Q: What does r²SCAN+rVV10 give for Ga2IrNi (space group P2_1, #4)?
A: The volume of the conventional unit cell (Z = 2) is 106.6 Å³ and the volume per atom is 13.32 Å³.

Task: estimate the GGA-PBEsol result for beta-gallia.
Answer: cell volume (20 atoms) 211.6 Å³ and volume per atom 10.58 Å³

Task: estimate the rev-vdW-DF2 result for TaHS2 (space group P63/mmc).
Answer: conventional cell volume 121.1 Å³, number of formula units Z 2 and volume per atom 15.14 Å³

Q: What does rev-vdW-DF2 give for Br6Ca2Hg (space group C2/m, #12)?
A: The unit cell volume is 564.5 Å³ and the number of atoms in the cell is 18.

Q: What does r²SCANh give for La8O21PbTa3 (space group C2/m, #12)?
A: The volume of the conventional unit cell (132 atoms) is 1971 Å³.

Q: What does r²SCAN+rVV10 give for PmAgSb2 (space group P4/nmm)?
A: The cell volume V (8 atoms) is 201.2 Å³.

Q: What does r²SCAN+D4 give for (C12H8Cl)Cl (space group P-1, #2)?
A: The unit cell volume is 470.4 Å³ and the number of atoms in the cell is 44.

Task: estimate the PBE+D4 result for MgTe (magnesium telluride) (space group Fm-3m, #225).
Answer: unit cell volume 209.7 Å³ and number of formula units Z 4

Q: What does PET-OMat-S+D3(BJ) (machine-learned potential) give for CaCdI4 (space group P2/m)?
A: The cell volume is 224.5 Å³, the number of formula units Z is 1 and the volume per atom is 37.42 Å³.

Task: estimate the r²SCAN+rVV10 result for Zn(OH)2 (zinc dihydroxide) (space group Pmn2_1, #31).
Answer: cell volume V (Z = 2) 84.90 Å³

Q: What does r²SCAN give for SrSc39O5N35 (space group P4/m)?
A: The volume of the conventional unit cell is 916.0 Å³, the number of atoms in the cell is 80 and the volume per atom is 11.45 Å³.

Task: estimate the r²SCAN result for Si2C5 (space group Pna21).
Answer: unit cell volume 344.4 Å³, number of formula units Z 4 and volume per atom 12.30 Å³